Calculated properties

At the r²SCAN+rVV10 level, CH7N7O4 (space group Pc, #7) shows a field gradient Vzz (C) of 2.54 ×10²¹ V/m² and a field gradient's asymmetry (C) of 0.17. At the r²SCAN+rVV10 level, HgIn2Te2 (space group P2_1/m, #11) shows a formation energy of -0.27 eV/atom. According to r²SCAN, CoCrZn2 (space group P4mm, #99) has a Neel temperature of 1130 K, a mean field temperature of 1750 K, a Curie Weiss temperature of -2090 K, a magnon bandwidth of 344 meV, a fastest magnon speed of 110 km/s and a slowest magnon speed of 69 km/s. According to r²SCAN+rVV10, bilayer BiOBr has a work of separation of 0.308 J/m², a shear stiffness of 25.3 GPa/nm and a gap between the layers' outermost nuclei of 2.60 Å. At the r²SCAN level, In2TlZr3 (space group P4/mmm, #123) shows an electrons per atom (filled shells, Zr 4d) of 3.1, a band centre from the Fermi level (filled shells, Zr 4d) of -1.55 eV, an electrons per atom (filled shells, Tl 6s) of 1.2, a band centre from the Fermi level (filled shells, Tl 6s) of -7.14 eV, an electrons per atom (filled shells, Tl 6p) of 2.2 and a band centre from the Fermi level (filled shells, Tl 6p) of -2.77 eV. According to PBEsol+DMFT, NbP4TaW2 (space group P-6m2, #187) has a largest lasting moment of a d shell in the paramagnet of 0.085 μB, a largest instantaneous moment of a d shell of 1.716 μB and a mass enhancement of the quasiparticles of 1.023. At the HSEsol level, HgO3V (space group P-1, #2) shows a volume of 15.2 Å³/atom. At the r²SCAN level, La4P3S (space group Cmmm, #65) shows a net magnetic moment of 0.00 μB/atom. At the r²SCAN+U level, BCrO4Sn (space group Pnma, #62) (600 K) shows a lattice thermal conductivity (a) of 3.6 W/(m K), a lattice thermal conductivity (b) of 5.8 W/(m K) and a lattice thermal conductivity (c) of 4.2 W/(m K). At the r²SCAN level, Al7Ir5Y6 (space group P6_3/mcm, #193) shows a nearest neighbours (Ir–Al) of 2.65 Å and a nearest neighbours (Y–Ir) of 2.98 Å. According to r²SCAN, Pt4Sr2YZn3 (space group P-4m2, #115) has a shear modulus of 26.6 GPa, a Young's modulus of 72.5 GPa, a Poisson ratio of 0.36, a density of 9.81 g/cm³, a hydrostatic bulk modulus of 86.8 GPa and a universal anisotropy index of 0.24. According to r²SCAN+rVV10, Ca9H18O17Te (space group R3m, #160) has a density of 2.44 g/cm³, an energy above competing phases of 44 meV/atom and a cohesive energy of 4.45 eV/atom. At the r²SCAN level, LaBiO3 (space group Pnma) shows a static dielectric constant of 27.5. At the r²SCAN+rVV10 level, C12H15ClN2OS (space group P-1) shows an elastic constant (C24) of -1.0 GPa, an elastic constant (C25) of -0.7 GPa, an elastic constant (C26) of 0.7 GPa, an elastic constant (C34) of 4.6 GPa, an elastic constant (C35) of -1.0 GPa and an elastic constant (C36) of -3.7 GPa. At the r²SCAN level, CoFe3 (space group Cmme, #67) shows a width of hyperbolic range of 0.00 eV and a mean interband ε2 from 800 to 2500 nm of 26. At the r²SCAN level, CrRh4CuAl2 (space group P4/mmm) shows a formation energy of -0.65 eV/atom. According to r²SCAN, Al3PtRu2 (space group Cmmm, #65) has a lowest optical phonon at the zone centre (negative if imaginary) of 112.1 cm⁻¹. At the r²SCAN level, KSb5S8 (space group Pc) shows a volume of 27.1 Å³/atom. At the r²SCAN+rVV10 with HSE06 band edges level, a Mn(Ga) center in zincblende GaSb (space group F-43m, #216) (in the growth limit that most favours this defect) shows a formation energy with Fermi level at valence band top (charge -2) of 2.74 eV. According to r²SCAN+rVV10 shifted to the HSE06 gap, AsO2 (space group Pnma) has a refractive index at 589 nm (along a) of 1.90, a refractive index at 589 nm (along b) of 1.91 and a refractive index at 589 nm (along c) of 1.89. According to HSE06 with spin–orbit coupling, CB electrons in O4TiZr (space group P2/c, #13) has a Seebeck coefficient at 300 K (doping 1e+18 per cm³) of -668 μV/K, a Seebeck coefficient at 300 K (doping 1e+19 per cm³) of -471 μV/K, a Seebeck coefficient at 300 K (doping 1e+20 per cm³) of -277 μV/K and a Seebeck coefficient at 300 K (doping 1e+21 per cm³) of -121 μV/K. According to r²SCAN, As2BaRh3 (space group C2/m, #12) has an interband ε2 (3 eV) of 9.9 and an interband ε2 (5 eV) of 6.1. At the HSE06 level, the Cl(S)-Ti(Mo) complex in 2H-MoS2 (remark: shallow levels aren't counted) shows a highest stable charge of 0 e and a lowest stable charge of -1 e. At the r²SCAN level, Ag15Mg2Sr2 (space group R-3m, #166) shows a unscreened plasma energy of free electrons of 5.84 eV, a least unscreened plasma energy over polarisations of 5.64 eV, a lowest plasmon of 7.41 eV, a plasmonic quality −ε1/ε2 at 633 nm of 3.8, a sunlight absorbed by an opaque piece of 13 % and a daylight through a 10 nm film of 50 %.